Calculated properties

copper metastannate (CuSnO₃) (Pmma) / r2SCAN+D3(BJ) / unit cell volume (10 atoms) 115.5 Å³
Rh₂RuLa₈ (C2/m) / r²SCAN / unit cell volume 735.0 Å³ / number of formula units Z 2
ZnCdSSe (P3m1) / GGA-PBE / unit cell volume 98.55 Å³ / number of formula units Z 1 / volume per atom 24.64 Å³
Hf₃Sc (P6₃/mmc) / r²SCAN / unit cell volume (Z = 2) 180.3 Å³ / volume per atom 22.54 Å³
Cu₅RhNi₂ (C2/m) / r²SCAN / unit cell volume (Z = 2) 184.6 Å³ / volume per atom 11.54 Å³
CaSrBr₄ (Cmmm) / r²SCAN / unit cell volume 437.4 Å³ / number of formula units Z 2
InZnAsSe (R3m) / WC / unit cell volume (hexagonal axes) 312.8 Å³ / number of formula units Z 3 / volume per atom 26.06 Å³
TiLi₈O₆ (P6₃cm) / PET-OMat-S (machine-learned potential) / unit cell volume 292.3 Å³ / number of atoms in the cell 30
gold(II) fluoride (AuF₂) (Cmce) / rVV10 / unit cell volume 189.0 Å³ / number of formula units Z 4 / volume per atom 15.75 Å³
MnMg₂NCl₃ (P3m1) / r²SCAN / unit cell volume 259.8 Å³ / number of atoms in the cell 14
TiHfSr₂O₆ (Pmm2) / PET-OMat-S (machine-learned potential) / unit cell volume 133.8 Å³ / number of formula units Z 1
FeAsCl (Pmn2₁) / GGA-PBEsol / unit cell volume (Z = 2) 94.17 Å³ / volume per atom 15.69 Å³
Ge₂Si (I4₁/amd) / LDA / unit cell volume (12 atoms) 256.4 Å³
Zr₈C₄O₃ (C2/m) / GGA-PBEsol / unit cell volume (Z = 2) 393.0 Å³ / volume per atom 13.10 Å³
CrTaCN (Pmm2) / SevenNet-0 (machine-learned potential) / unit cell volume (4 atoms) 39.44 Å³
Ni₂Rh₅ (I4/mmm) / PET-OMat-S (machine-learned potential) / unit cell volume 184.5 Å³ / number of formula units Z 2